Calculated properties

r²SCAN predicts that tetragonal Zn4Si (space group I-42m) has a density of 5.700 g/cm³, an average nearest-neighbour interatomic distance of 2.474 Å, a lattice parameter along the a axis of 5.801 Å, a cell length c of 5.014 Å and an average of the 2 shortest interatomic distances from the Zn site of 2.493 Å. r²SCAN+rVV10 predicts that monoclinic CdTlKSe3 (space group Cc) has a bulk modulus B of 27 GPa. r²SCAN+U+rVV10 shifted to the HSE06 gap predicts that Rb3PbMn2Br9 (space group P-3m1) has a long-wavelength limit of the optical refractive index n_∞ of 1.91, a clamped-ion dielectric permittivity ε(∞) of 3.64, a n at 589 nm of 1.97, an optical birefringence (λ → ∞) of 0.014, a 589 nm birefringence of 0.015 and a V_d of 19. HSE06 gives a random solid solution of B0.964Sb0.036N (space group P63/mmc) (remark: The cell didn't keep the structure that is given, since its atoms moved up to 1.2 Å from their sites, so its values are those of a distorted form) a computed E_gap of 4.6 eV. HSE06 gives rhombohedral TiGeO3 (space group R-3) a computed E_gap of 2.0 eV. r²SCAN with spin–orbit coupling predicts that holes in hexagonal Zn6Nd2Ge3 (space group P-62m) (remark: The undoped crystal's own electrons and holes change the coefficient by 10 μV/K or more up to 10²⁰ per cm³ at 300 K, up to 10²¹ at 600 K and up to 10²¹ at 900 K, and the second set's often at heavier doping and lower temperature too. Those values, of which some even have their sign reversed, hang on the overlap, and on giving electrons and holes the same relaxation time. r2SCAN can close a real gap) has a Seebeck coefficient at room temperature and a carrier concentration of 1e+18 cm⁻³ of -17 μV/K, a Seebeck coefficient at room temperature and a carrier concentration of 1e+19 cm⁻³ of -17 μV/K, a Seebeck coefficient at room temperature and a carrier concentration of 1e+20 cm⁻³ of -15 μV/K and a Seebeck coefficient at room temperature and a carrier concentration of 1e+21 cm⁻³ of 24 μV/K. r²SCAN+rVV10 gives orthorhombic MnLaCsTe3 (space group Cmcm) a Cs 5p electron count per atom (filled states) of 6.0, an occupied Cs 5p band center relative to the valence band maximum of -8.09 eV, a La 5d electron count per atom (filled states) of 1.9, a La 4f electron count per atom (filled states) of 0.2, an occupied La 4f band center relative to the valence band maximum of -0.74 eV and a Mn 3d electron count per atom (filled states) of 5.4. r²SCAN gives tetragonal GaInMg5 (space group P4/mmm) a volume-specific absorption cross-section σ_abs/V of a small sphere in H₂O (400–700 nm) of 9.3 μm²/μm³ and a volume-specific absorption cross-section σ_abs/V of a small sphere in H₂O (700–1350 nm) of 3.6 μm²/μm³. HSE06 gives a H interstitial in monoclinic K2Si2O5 (space group Cc) a (+1/−1) charge transition level above the VBM of 4.51 eV and a (+1/−1) charge transition level below the CBM of 1.66 eV. r²SCAN predicts that the (131) surface of orthorhombic Ta2PaB3O12 (space group Fddd) has a surface IP of 7.3 eV. r²SCAN predicts that tetragonal VN (space group I41md) (calculated at 600 K) has a lattice thermal conductivity of 55 W/m-K, a lattice thermal conductivity κ_l in the absence of isotopic disorder of 55 W/m-K, a κ_ph with boundary scattering for 100 nm grains of 37 W/m-K, a phononic thermal diffusivity of 13 mm²/s, a constant-volume heat capacity of 4.36 MJ/(m³ K) and a heat-capacity-weighted mean anharmonic linewidth relative to frequency (%) of 0.40. r²SCAN predicts that orthorhombic Ga4PdCa (space group Pmma) has an electric field gradient V_zz at Ca of -1.39 ×10²¹ V/m², a Ca quadrupolar asymmetry parameter η_Q of 0.98, a size of the Ca NMR quadrupolar coupling C_Q of 1.37 MHz, a highest nuclear quadrupole resonance frequency of calcium of 0.263 MHz, an electric field gradient V_zz at Pd of 2.03 ×10²¹ V/m² and a Pd quadrupolar asymmetry parameter η_Q of 0.76.